orthorhombic CaBiVO₅ (Pbca); r2SCAN meta-GGA; volume of the conventional unit cell 949.8 Å³; number of atoms in the cell 64; volume per atom 14.84 Å³
WBSe2S (P3m1); HSE06+D3; cell volume (10 atoms) 168.2 Å³; volume per atom 16.82 Å³
Pb2STe (P4/mmm); DFT (PBEsol); volume of the conventional unit cell 119.5 Å³; number of formula units Z 1; volume per atom 29.88 Å³
tetragonal Sc₄AsS₃ (I4/mmm); r2SCAN meta-GGA; cell volume 295.4 Å³; number of atoms in the cell 16; volume per atom 18.46 Å³
LiBF4 (I-42m); HSEsol; cell volume 131.6 Å³; number of atoms in the cell 12
MnRu2Ge (Fm-3m); DFT (PBE); cell volume V (Z = 4) 216.0 Å³; volume per atom 13.50 Å³
Li2PbSiSe4 (Cm); r2SCAN meta-GGA; unit-cell volume 379.5 Å³; number of atoms in the cell 16; volume per atom 23.72 Å³
Cu4SnP10 (R3m); HSE06 hybrid DFT; unit cell volume (hexagonal axes) 827.6 Å³; number of atoms in the cell 45; volume per atom 18.39 Å³
tetragonal Ti₅Ni₃ (P4/mmm); PET-OMat-S (machine-learned potential); unit-cell volume 115.3 Å³; number of atoms in the cell 8; volume per atom 14.41 Å³
rhombohedral BiRuO₃ (R3c); DFT (PBEsol); volume of the unit cell (hexagonal axes, Z = 6) 353.6 Å³
CsCl-type AgCd; DFT-LDA; unit cell volume (Z = 1) 34.96 Å³
monoclinic La₂Pd₆Sb (C2/m); r2SCAN meta-GGA; volume of the unit cell (18 atoms) 360.9 Å³
C12H8Br2N4Ni (Pnnm); r²SCAN+rVV10; conventional cell volume (54 atoms) 697.7 Å³
V8O7Cl2 (P-3m1); r²SCAN+rVV10; volume of the conventional unit cell (17 atoms) 192.1 Å³; volume per atom 11.30 Å³
rhombohedral Co₂NiAu₆Ga₆ (R3); r2SCAN meta-GGA; unit cell volume (hexagonal axes) 744.1 Å³; number of atoms in the cell 45
cubic MgSiNi₃ (Pm-3m); vdW-DF2; unit-cell volume 81.11 Å³; number of atoms in the cell 5; volume per atom 16.22 Å³